First-principles data

crystal  space group  case  method  result
MgAuAs  P63/mmc  on the lattice of MgAuP  v2-sregTM  computed energy gap 0.0 eV
WMnFe4  F-43m  -  DFT-r2SCAN  plasma frequency ωp 3.82 eV; vF,rms 3.42 ×10⁵ m/s; figure of merit ρ0λ 11.9 ×10⁻¹⁶ Ω m²; transport spin polarization Pt 3 %